Simulation summary

Within B3PW91, Ga4AsSb3 in I-42m, No. 121 is found to have a volume of the conventional unit cell of 439.7 Å³, a number of formula units Z of 2 and a volume per atom of 27.48 Å³.

Within r²SCAN, CaCoO2 in R-3m, No. 166 is found to have a unit cell volume (hexagonal axes, Z = 3) of 136.2 Å³.

PbHgZnS3 in P3m1, No. 156 was studied in GGA-PBEsol, where its unit cell volume (6 atoms) equals 153.4 Å³.

Within GGA-PBEsol, Co3Au3PdZn in P4mm, No. 99 is found to have a unit cell volume (Z = 1) of 110.9 Å³ and a volume per atom of 13.87 Å³.

Within r²SCAN, PbFCl-type strontium fluorobromide is found to have a volume of the unit cell of 131.8 Å³ and a number of atoms in the cell of 6.

Within GGA-PBEsol, Nd2Ni2Al in Immm, No. 71 is found to have a cell volume (Z = 2) of 187.3 Å³.

Within TM, Zn3BeN2O in P4/mmm, No. 123 (remark: doubtful: the cell isn't fully relaxed) is found to have a cell volume V of 71.10 Å³ and a number of formula units Z of 1.

B2 AuZn was studied in r²SCAN, where its unit cell volume equals 31.52 Å³, its number of atoms in the cell equals 2 and its volume per atom equals 15.76 Å³.

rocksalt lithium bromide in Fm-3m, No. 225 was studied in GGA-PBEsol, where its unit-cell volume equals 158.3 Å³, its number of atoms in the cell equals 8 and its volume per atom equals 19.79 Å³.

Within GGA-PBEsol, AsP in R3m, No. 160 is found to have a unit-cell volume (hexagonal axes, 6 atoms) of 109.9 Å³ and a volume per atom of 18.32 Å³.

LiLuNiSn in F-43m, No. 216 was studied in GGA-PBEsol, where its volume of the conventional unit cell equals 259.6 Å³ and its number of atoms in the cell equals 16.

Within r²SCAN, Mn5B6 in Cmmm, No. 65 is found to have a cell volume V of 180.8 Å³ and a number of atoms in the cell of 22.

Within GGA-PBEsol, α-LiGaO2 in R-3m is found to have a cell volume V (hexagonal axes, 12 atoms) of 106.3 Å³ and a volume per atom of 8.856 Å³.

Within r²SCAN+U, Cu2PtO3 in Cccm, No. 66 is found to have a cell volume of 275.3 Å³ and a number of atoms in the cell of 24.

Within r²SCAN+D3(BJ)-ATM, Ba2YLuO5 in P1, No. 1 is found to have a cell volume V of 324.6 Å³ and a number of formula units Z of 2.

PdAuF6 in P-1, No. 2 was studied in r²SCAN, where its cell volume equals 109.2 Å³ and its number of atoms in the cell equals 8.

Rb3MgTiBr9 in P63, No. 173 was studied in r²SCAN, where its unit cell volume (Z = 2) equals 914.2 Å³.

Nb5C2N3 in Immm, No. 71 was studied in PET-OMAD-S (machine-learned potential), where its volume of the unit cell equals 215.1 Å³ and its number of atoms in the cell equals 20.

Ti7NiSi8 in Cm, No. 8 was studied in GGA-PBE, where its unit-cell volume (Z = 2) equals 471.5 Å³.

Al5Ga3PAs7 in Cm was studied in GGA-PBE, where its volume of the conventional unit cell equals 744.1 Å³, its number of atoms in the cell equals 32 and its volume per atom equals 23.25 Å³.

Within optB86b-vdW, clinopyroxene calcium magnesium metasilicate is found to have a unit cell volume (Z = 4) of 442.8 Å³ and a volume per atom of 11.07 Å³.

GaPO4 (gallium orthophosphate) in I-4, No. 82 was studied in r²SCAN, where its conventional cell volume equals 179.4 Å³ and its number of atoms in the cell equals 12.

Mg3Ir2Cu in Cmmm, No. 65 was studied in GGA-PBEsol, where its volume of the unit cell (12 atoms) equals 176.0 Å³ and its volume per atom equals 14.67 Å³.

Within r²SCAN, Li5NbO5 in C2/m, No. 12 is found to have a unit-cell volume of 212.5 Å³ and a number of formula units Z of 2.

Within AM05, B1 cadmium selenide is found to have a volume of the unit cell of 180.5 Å³ and a number of formula units Z of 4.

Within r²SCAN, Li2AlF5 in Cmcm, No. 63 is found to have a cell volume (32 atoms) of 343.4 Å³.

L12 Cu3Al was studied in HSE, where its volume of the unit cell equals 49.94 Å³ and its number of atoms in the cell equals 4.

Within r²SCAN+D4, GeH4 (germanium tetrahydride) in I-43m, No. 217 is found to have a cell volume of 147.2 Å³ and a number of atoms in the cell of 10.

Ca5MgS6 in C2/m, No. 12 was studied in r²SCAN, where its conventional cell volume (Z = 2) equals 532.8 Å³ and its volume per atom equals 22.20 Å³.

Within r²SCAN, Zr3TiZn8 in R3m is found to have a volume of the unit cell (hexagonal axes) of 581.4 Å³ and a number of formula units Z of 3.

PdCuAuGa in Pmmm, No. 47 was studied in r²SCAN, where its cell volume (Z = 1) equals 58.24 Å³.

LaPtTlH2 in P63/mmc, No. 194 was studied in r²SCAN, where its cell volume V equals 164.1 Å³ and its number of atoms in the cell equals 10.